DFT results

Co5(TeO3)4Br2 (space group C2/c) by r2SCAN+U+rVV10 => effective mass of electrons in the layer plane 9.1 m0, DOS effective mass md* of the conduction band 7.6 m0, 300 K effective density of conduction-band states NC 5.3e+20 per cm³, E(next same-spin CB) − E(lowest CB) 0.00 eV, hole effective mass mh* 6.1 m0, in-plane hole effective mass 5.5 m0
SrBiBSe4 (space group C2/m) by r2SCAN+rVV10 => effective mass of electrons in the layer plane 0.38 m0, DOS effective mass md* of the conduction band 2.7 m0, 300 K effective density of conduction-band states NC 1.1e+20 per cm³, energy of the next conduction band above the lowest one 0.01 eV, hole effective mass mh* 0.54 m0, in-plane hole effective mass 0.40 m0
Hg₂ReO₅ (space group P1̄) by r2SCAN+rVV10 => effective mass of electrons in the layer plane 0.42 m0, DOS effective mass md* of the conduction band 0.59 m0, 300 K effective density of conduction-band states NC 1.1e+19 per cm³, energy of the next conduction band above the lowest one 1.15 eV, hole effective mass mh* 2.6 m0, in-plane hole effective mass 3.0 m0
C₈H₈Ag₂N₄O₅S (space group P1̄) by r2SCAN+rVV10 => effective mass of electrons in the layer plane 5.3 m0, DOS effective mass md* of the conduction band 12 m0, 300 K effective density of conduction-band states NC 1.1e+21 per cm³, energy of the next conduction band above the lowest one 0.00 eV, hole effective mass mh* 16 m0, in-plane hole effective mass 13 m0
SiAs2 (space group C2/m) by r2SCAN+rVV10 => effective mass of electrons in the layer plane 0.26 m0, DOS effective mass md* of the conduction band 0.67 m0, 300 K effective density of conduction-band states NC 1.4e+19 per cm³, energy of the next conduction band above the lowest one 0.78 eV, hole effective mass mh* 0.45 m0, in-plane hole effective mass 1.0 m0